Calculated properties

Compound, Symmetry, Case, Functional, Remark, Result
Cs4LaU3Se8, R-3m, -, r2SCAN+rVV10, -, formation energy relative to the convex hull 0.0 meV per atom; crystal binding energy relative to isolated atoms 4.68 eV/atom; theoretical density 6.07 g/cc; formation energy with SOC -1.722 eV/atom
LiO2Cl, "Cmcm, orthorhombic", under 3 GPa, G0W0+BSE, -, binding energy E_bind of the lowest momentum-direct exciton 2.865 eV; n_BSE(589 nm) 1.662
La2O2(SeO3), "Pc, monoclinic", -, r2SCAN, -, hole effective mass at 7 degrees from the direction perpendicular to the ab plane 2.9 m0; hole band mass in a direction inclined at 7° to [100] 7.5 m0
Ag2HgSiSe2S2, "Fmm2, orthorhombic", -, r2SCAN + spin-orbit coupling, "The undoped crystal's own electrons and holes change the coefficient by 10 μV/K or more up to 10¹⁸ per cm³ at 600 K and up to 10¹⁹ at 900 K, and the second set's often at heavier doping and lower temperature too. Those values, of which some even have their sign reversed, hang on the gap, and on giving electrons and holes the same relaxation time. r2SCAN usually makes a gap too narrow. HSE06 gives these bands a gap of 1.08 eV", undoped electrical conductivity over relaxation time at 300 K 0.00029 ×10¹⁸ per Ω m s; undoped electrical conductivity over relaxation time at 600 K 0.061 ×10¹⁸ per Ω m s; undoped electrical conductivity over relaxation time at 900 K 0.45 ×10¹⁸ per Ω m s
K4PdP2S8, "P-1, triclinic", -, r2SCAN+rVV10, -, hole effective mass mh* at 2° from [010] 2.5 m0; hole mass 4° off the c-axis 3.4 m0; hole effective mass mh* at 4° from the (100) normal 15 m0
CsOsH2Br8, "P-1, triclinic", -, r2SCAN+rVV10, -, shear modulus 7.3 GPa; modulus of elasticity 18.3 GPa; Poisson ratio (ν) 0.25; theoretical density 4.76 g/cc; bulk modulus 12.1 GPa; universal anisotropy index (5G_V/GR + KV/KR − 6) 0.89
cubic BeTe (110)/cubic CeO2 (110), -, -, r2SCAN+rVV10, -, ideal work of separation 2.23 J/m^2; shortest nearest-neighbour distance across the interface 1.58 Å; dipole potential step across the interface 1.91 eV
orthorhombic Sr2ScGaO5, -, substitutional Mg on the Ga site (Mg_Ga), r2SCAN with HSE06 band edges, further charges may be stable, unpaired-electron count n_unp at a net charge of 0 1; unpaired-electron count n_unp at a net charge of -1 0.00
Sc2InS4, "Fd-3m, cubic", -, r2SCAN, -, volume per atom 22.6 Å^3/atom
Y4IrTe3, "Cmmm, orthorhombic", -, r2SCAN+rVV10, -, shear modulus 32.9 GPa; modulus of elasticity 84.3 GPa; Poisson ratio (ν) 0.28; theoretical density 6.84 g/cc; bulk modulus 63.8 GPa; universal anisotropy index (5G_V/GR + KV/KR − 6) 0.82
K5EuTaP4, "Cc, monoclinic", -, r2SCAN+U, -, mean local plus induced spin moment per Eu atom 6.97 μ_B
C17H19NO3, "P2_1, monoclinic", -, r2SCAN+rVV10, -, n(N 2p) per atom summed over filled states 3.4; N 2p-band center vs. VBM (occupied states) -6.54 eV
V5Mn7Fe4, P-43m, (110) surface, r2SCAN, -, specific surface energy 2.03 J/m^2
CaPtAl, "Pnma, orthorhombic", -, r2SCAN, -, elastic modulus c11 127 GPa; elastic modulus c12 73.0 GPa; elastic modulus c13 65.9 GPa; elastic modulus c22 125 GPa; elastic modulus c23 80.2 GPa; elastic modulus c33 123 GPa
Ir5Sn7, "I4mm, tetragonal", "substitutional Bi on the Sn site (Bi_Sn) (site 1 of 3), 1/21 substitution", HSE06, -, density of states within about 0.4 eV of the Fermi energy 0.244 states/eV per atom
orthorhombic SrRuO3 (100)/orthorhombic Sr2Nb2O7 (010), -, -, r2SCAN+rVV10, -, shortest nearest-neighbour distance across the interface 2.08 Å; dipole potential step across the interface -0.312 eV
SrPbMnCl6, "P-31c, trigonal", -, HSE06, -, computed min. direct gap 4.68 eV; computed energy gap including spin-orbit interaction 3.81 eV
Na2Pd3O4, "Immm, orthorhombic", at a temperature of 300 K, r2SCAN, -, lattice thermal conductivity along the a axis within a single 100 nm grain 22 W/(m K); lattice contribution to the thermal conductivity along b within one grain of size 100 nm 13 W/(m K); κL along c in a single 100 nm grain 3.1 W/(m K)
Fe2RhPt3, Cmmm, -, r2SCAN + spin-orbit coupling, -, magnetocrystalline anisotropy constant 5.69 MJ/m³; anisotropy energy E_ani 1.5 meV per magnetic atom; magnetic anisotropy field HK 12 T; κ (magnetic hardness) 2.28; theoretical limit of the magnetic energy product (BH)_max 273 kJ/m³; spin part of the magnetisation 1.17 T
chalcopyrite CuAlSe2, -, "Cu antisite on the Al site (Cu_Al), optimal growth conditions for forming the defect", r2SCAN with HSE06 band edges, further charges may be stable, "E_f(q = -2, EF = E_VBM) 2.60 eV"
MnV11N6H2, Cm, "double counting: following, bands: r2scan, kelvin: 600", "r2SCAN+DMFT at 600 K, paramagnetic", -, DMFT bandgap Eg in the PM phase 0.0 eV
Gd2AlGe2, C2/c, "(001) surface, ending in half a plane of Al over Gd", r2SCAN, -, specific surface energy 1.28 J/m^2
Ba3BiN2, "Cmcm, orthorhombic", -, r2SCAN+rVV10, -, n(Ba 5p) per atom summed over filled states 5.9; Ba 5p-band center vs. VBM (occupied states) -13.93 eV; n(Bi 6s) per atom summed over filled states 1.9; Bi 6s-band center vs. VBM (occupied states) -10.05 eV; n(Bi 6p) per atom summed over filled states 4.8; Bi 6p-band center vs. VBM (occupied states) -1.57 eV
ordered Ba0.25Sr0.75O2, "Fmmm, orthorhombic", uniaxially strained by -2% along [001], PET-OMAD-S (machine-learned potential), -, volume per atom 15.4 Å^3/atom